First-principles data

Zr6AlN [R-3]
functional: PET-OMAD-S (machine-learned potential)
unit-cell volume (hexagonal axes, Z = 3): 462.9 Å³
volume per atom: 19.29 Å³

CdSnTe$_3$ [R3m, No. 160]
functional: DFT-PBE
unit cell volume (hexagonal axes, 15 atoms): 463.1 Å³
volume per atom: 30.87 Å³

BaCu$_2$Te$_2$ [Pnma, No. 62]
functional: r2SCAN+rVV10
unit cell volume: 509.2 Å³
number of atoms in the cell: 20

Ta$_4$Au [I4/m, No. 87]
functional: HISS
cell volume: 178.3 Å³
number of atoms in the cell: 10

Cs2BaZnCdS4 [Cm]
functional: DFT-HSE06
unit cell volume: 570.9 Å³
number of atoms in the cell: 18

SrIrRhO6 [P312]
functional: MACE-MPA-0 (machine-learned potential)
unit cell volume: 130.8 Å³
number of atoms in the cell: 9

SrCa$_2$LaIr [P4/mmm, No. 123]
functional: vdW-DF
volume of the unit cell (5 atoms): 187.1 Å³

LiAg$_2$CdCl$_6$ [R3, No. 146]
functional: DFT-r2SCAN
unit cell volume (hexagonal axes): 679.2 Å³
number of atoms in the cell: 30
volume per atom: 22.64 Å³

fluorite-type cobalt disilicide [Fm$\bar{3}$m, No. 225]
functional: GFN1-xTB (tight binding)
unit-cell volume: 164.2 Å³
number of formula units Z: 4

Tl$_2$InCl$_3$ [Cmmm, No. 65]
functional: WC
volume of the conventional unit cell: 318.3 Å³
number of formula units Z: 2
volume per atom: 26.53 Å³

tetragonal AgTmTe2
functional: r2SCAN+rVV10
cell volume (8 atoms): 227.6 Å³

Zn24InGa23O24N24 [Cm]
functional: DFT-r2SCAN
volume of the unit cell (Z = 2): 2260 Å³
volume per atom: 11.77 Å³

ordered Mg$_{0.4}$Zn$_{0.6}$Se [I$\bar{4}$m2, No. 119]
functional: WC
conventional cell volume (20 atoms): 478.8 Å³

ScRhCoCd [Imm2, No. 44]
functional: DFT-HSE06
remark: doubtful
volume of the unit cell (Z = 2): 132.8 Å³

CdCuO$_2$ [Pmc2$_1$, No. 26]
functional: DFT-PBEsol
unit-cell volume (Z = 2): 101.9 Å³

V$_8$Ag [I4/mmm, No. 139]
functional: DFT-r2SCAN
conventional cell volume: 247.3 Å³
number of atoms in the cell: 18
volume per atom: 13.74 Å³

Ta$_3$W$_2$Nb [Cmm2, No. 35]
functional: DFT-r2SCAN
unit cell volume: 206.7 Å³
number of formula units Z: 2
volume per atom: 17.22 Å³

LaMg4Rh2 [P42/mnm]
functional: DFT-r2SCAN
unit cell volume (14 atoms): 287.0 Å³
volume per atom: 20.50 Å³

Cd$_2$Ge$_2$PAs$_3$ [C2, No. 5]
functional: DFT-PBEsol
cell volume: 778.2 Å³
number of formula units Z: 4
volume per atom: 24.32 Å³

Cs$_2$AgAuTiS$_4$ [C222, No. 21]
functional: DFT-r2SCAN
unit cell volume: 501.9 Å³
number of atoms in the cell: 18
volume per atom: 27.89 Å³

CuGa$_2$PS$_2$ [I$\bar{4}$m2, No. 119]
functional: DFT-PBEsol
cell volume V (12 atoms): 227.0 Å³

NiIn$_2$GaO$_6$ [P$\bar{6}$m2, No. 187]
functional: DFT-r2SCAN
volume of the unit cell (10 atoms): 112.9 Å³

Al$_4$Ta$_3$NbO$_{16}$ [Immm, No. 71]
functional: MACE-MPA-0 (machine-learned potential)
unit cell volume: 510.7 Å³
number of atoms in the cell: 48
volume per atom: 10.64 Å³

NaMg$_5$CdInO$_8$ [Immm, No. 71]
functional: DFT-r2SCAN
cell volume (Z = 2): 336.6 Å³